{"compound": "monoclinic NaCuO2 (sodium cuprate(III))", "space_group": "C2/m", "system": "temperature: 300", "method": "Boltzmann equation in PET-MAD, on a structure that the potential relaxed and DFT didn't", "κC/(κP + κC) at 300 K (phonon BTE, ML potential) [%]": 1.50, "relative contribution of four-phonon processes to the scattering of heat-carrying modes at 300 K, from the Boltzmann transport equation with a machine-learned potential [%]": 13.6, "cutoff MFP giving half of the total lattice thermal conductivity at 300 K by the BTE with a machine-learned force field [nm]": 27.2, "MLIP lattice thermal conductivity in the a direction at 300 K from the phonon BTE [W/m·K]": 5.71, "lattice thermal conductivity along the b axis at 300 K from the Boltzmann transport equation with a machine-learning potential [W/m·K]": 36.23, "lattice thermal conductivity κL in the c direction at 300 K from the phonon BTE with a machine learning interatomic potential [W/m·K]": 7.51}
{"compound": "orthorhombic Zn2InGe2N5", "space_group": "C2221", "system": "temperature: 300, grain: 20", "method": "Boltzmann equation in PET-MAD, on a structure that the potential relaxed and DFT didn't", "κC/(κP + κC) at 300 K (phonon BTE, ML potential) [%]": 0.73, "relative contribution of four-phonon processes to the scattering of heat-carrying modes at 300 K, from the Boltzmann transport equation with a machine-learned potential [%]": 3.6, "cutoff MFP giving half of the total lattice thermal conductivity at 300 K by the BTE with a machine-learned force field [nm]": 223.2, "MLIP lattice thermal conductivity in the a direction at 300 K from the phonon BTE [W/m·K]": 34.83, "lattice thermal conductivity along the b axis at 300 K from the Boltzmann transport equation with a machine-learning potential [W/m·K]": 41.12, "lattice thermal conductivity κL in the c direction at 300 K from the phonon BTE with a machine learning interatomic potential [W/m·K]": 42.60}